beta-SrSi2 (I41/amd); PET-OMat-S (machine-learned potential); cell volume V (12 atoms) 276.5 Å³
PbBe₃S₄ (P4̄3m, #215); DFT-PBEsol; conventional cell volume 148.4 Å³; number of formula units Z 1
SnPt2SSe5 (P3m1); r2SCAN+rVV10; unit cell volume (Z = 1) 202.7 Å³
HfZrSe₄ (P4̄m2, #115); PET-MAD-S 1.6 (machine-learned potential); unit cell volume 145.4 Å³; number of formula units Z 1
lanthanum tantalate (C2/c, #15); SevenNet-0 (machine-learned potential); volume of the conventional unit cell (Z = 4) 338.4 Å³
GaNaSi (P4/nmm, #129); DFT-PBEsol; cell volume V 123.4 Å³; number of atoms in the cell 6
HfMg₂O₄ (C2/m, #12); TPSS; conventional cell volume (14 atoms) 180.6 Å³
Rh₂Ho (Fd3̄m, #227); PBE0; cell volume V (24 atoms) 412.3 Å³; volume per atom 17.18 Å³